Calculated properties

Formula  Space group  Functional  Result
cubic FeAl4  Im-3m  r2SCAN  unit cell volume 173.9 Å³; number of formula units Z 2
rhombohedral BeMg3Se4  R3m  PET-OMat-S (machine-learned potential)  unit cell volume (hexagonal axes, Z = 3) 587.8 Å³
CaB2O4(I)  -  PBEsol  unit cell volume (28 atoms) 306.3 Å³
tetragonal IrMoO5  I4/mmm  r2SCAN+rVV10  unit cell volume 379.7 Å³; number of formula units Z 4; volume per atom 13.56 Å³